When MnTaWO6 (P42nm) is calculated with r²SCAN+U, the mean onsite force constant of the manganese atoms is 141 N/m, the mean onsite force constant of the tantalum atoms is 439 N/m, the mean onsite force constant of the tungsten atoms is 506 N/m and the mean onsite force constant of the oxygen atoms is 223 N/m.